| compound | symmetry | functional | remark | net magnetic moment [μB/formula unit] |
|---|---|---|---|---|
| calcium vanadate apatite Ca5V3O12(OH) | P63, hexagonal | r2SCAN+U | - | 0.00 |
| Ba2MnTe2F2 | P-4m2, tetragonal | r2SCAN+rVV10 | - | 0.00 |
| cubic iron monogermanide | - | PBEsol | - | 1.0 |
| Ni(BF4)F2 | P-1, triclinic | r2SCAN+U | - | 0.00 |
| Fe2Co3Pd2 | C2/m, monoclinic | PBEsol | another spin order may be lower | 11.13 |
| RuTa3S6 | P6322, hexagonal | r2SCAN | - | 0.00 |
| rubidium beryllium borate fluoride (RbBe2(BO3)F2) | R32, rhombohedral | r2SCAN | - | 0.00 |
| BiVS4 | P-6m2, hexagonal | PBE+D3(BJ) | another spin order may be lower | 0.85 |
| Sc4Se5 | I4/m, tetragonal | r2SCAN | - | 0.00 |
| CsKTlAsS3 | P1, triclinic | r2SCAN+rVV10 | - | 0.00 |
| barium imide (BaNH) | I4mm, tetragonal | r2SCAN+rVV10 | - | 0.00 |
| K2CuMnCl6 | I4/mmm | r2SCAN+U | - | 4.0 |
| rock-salt strontium monoselenide | Fm-3m, cubic | r2SCAN+rVV10 | - | 0.00 |
| Y2MnS4 | Cmc21 | PBE | - | 0.00 |
| NaHgBS3 | P-6c2, hexagonal | r2SCAN+rVV10 | - | 0.00 |
| cubic perovskite SrCoO3 | Pm-3m | r2SCAN | - | 3.02 |